{"formula": "GaTaO₄", "sg": "Pnc2", "xc": "SevenNet-l3i5 (machine-learned potential)", "total energy with respect to the P2/c-ordered phase [meV atom⁻¹]": 23.61}